First-principles data

zinc beryllium selenide (Zn$_{3}$BeSe$_{4}$) in P$\bar{4}$3m, (110) surface, terminated by ZnBeSe$_{2}$ over Se, from the bulk band edges by HSE => surface ionization energy 6.39 eV
SnW2O8 in C2/c by Meep, on r2SCAN+U with the gap of HSE06 => ER of the wire-grid polarizer (WGP) at 193 nm 36.4 dB, transmittance of the wire-grid polariser at a wavelength of 193 nm 24 %
C14H12Ag2N2O4 in C2/c by r2SCAN+rVV10 => silver 4d occupation number per atom 9.8, normalized first moment of the occupied Ag 4d projected density of states about the VBM -2.33 eV, carbon 2p occupation number per atom 2.7, normalized first moment of the occupied C 2p projected density of states about the VBM -5.60 eV, oxygen 2p occupation number per atom 4.7, normalized first moment of the occupied O 2p projected density of states about the VBM -3.96 eV
MnZrO4 in P2/c by r2SCAN+U => density of states effective mass for electrons 4.5 m_e, effective density of states at the conduction band edge at 300 K 2.4e+20 cm⁻³, energy separation to the next conduction band of the same spin 0.04 eV, effective mass (holes) 4.3 m_e, density of states effective mass of holes 5.8 m_e, hole effective density of states (Nv) at 300 K 3.5e+20 cm⁻³
zinc aluminum selenide (Zn$_{3}$Al$_{2}$Se$_{6}$) in R3 by r²SCAN => energy above the convex hull 21 meV per atom, atomization energy per atom 3.35 eV atom⁻¹, ρ$_{calc}$ 4.56 g/cm³
neptunium plutonium oxide (NpPuO$_{6}$) in P$\bar{1}$ by r2SCAN+rVV10 => energy above the convex hull 49 meV per atom, atomization energy per atom 6.01 eV atom⁻¹, ρ$_{calc}$ 9.28 g/cm³, formation energy with SOC -2.855 eV atom⁻¹
IrP$_{2}$ (iridium diphosphide) in P2$_{1}$/c by r2SCAN with HSE06 band edges => p-type doping limit above the VBM -1.11 eV, n-type doping limit below the CBM -1.27 eV
TiPtPd$_{2}$ intermetallic in P4/mmm by GGA-PBEsol => atomic volume 14.6 A^3/atom
ScI$_{3}$ (scandium iodide) in R$\bar{3}$ by r2SCAN+rVV10 and r2SCAN => mean longitudinal optical phonon energy 27 meV
LaZn$_{3}$Al intermetallic in I4mm by GGA-PBEsol => minimum optical phonon frequency ω$_{min}$ at the Γ point (imaginary modes negative) 64.87 1/cm
calcium phosphide (Ca$_{3}$P$_{4}$) in Fdd2 by r²SCAN (remark: signs depend on the cell's orientation) => ionic contribution to the clamped EO tensor element r$_{51}$ -1.24 pm/V, ionic contribution to the clamped EO tensor element r$_{33}$ -1.74 pm/V, ionic contribution to the clamped EO tensor element r$_{13}$ -0.79 pm/V, ionic contribution to the clamped EO tensor element r$_{23}$ -0.24 pm/V, ionic contribution to the clamped EO tensor element r$_{42}$ -1.24 pm/V
titanium silicide (Ti$_{5}$Si) in P$\bar{6}$2m by r²SCAN => plasma energy 2.69 eV, rms electron group velocity at E$_{F}$ 2.10 ×10⁵ m/s, bulk resistivity × electron mean free path 15.5 ×10⁻¹⁶ Ω m², minimum plasma frequency 2.40 eV, largest principal value of ω$_{p}$ 3.19 eV, product of resistivity and electron mean free path along the most favourable axis 10.9 ×10⁻¹⁶ Ω m²
Y$_{2}$ZnAs$_{2}$Se in I4/mmm by r2SCAN+rVV10 => atomic volume 23.1 A^3/atom
Ca$_{2}$Cu$_{3}$Zn$_{4}$Al intermetallic in P$\bar{4}$m2 by r²SCAN => plasma energy 5.89 eV, rms electron group velocity at E$_{F}$ 6.98 ×10⁵ m/s, bulk resistivity × electron mean free path 10.7 ×10⁻¹⁶ Ω m², minimum plasma frequency 4.63 eV, largest principal value of ω$_{p}$ 6.43 eV, product of resistivity and electron mean free path along the most favourable axis 8.99 ×10⁻¹⁶ Ω m²
Hf$_{3}$Mn intermetallic in Immm by r²SCAN => plasma energy 4.12 eV, rms electron group velocity at E$_{F}$ 5.05 ×10⁵ m/s, bulk resistivity × electron mean free path 15.3 ×10⁻¹⁶ Ω m², minimum plasma frequency 3.70 eV, largest principal value of ω$_{p}$ 4.49 eV, product of resistivity and electron mean free path along the most favourable axis 13.4 ×10⁻¹⁶ Ω m²
Ba$_{2}$Ag$_{2}$S$_{2}$Se in C2/m, -1.5% biaxial strain in the (001) plane by optB88-vdW => direction-averaged in-plane stress σ$_{ip}$ (positive for tension) -1.364 GPa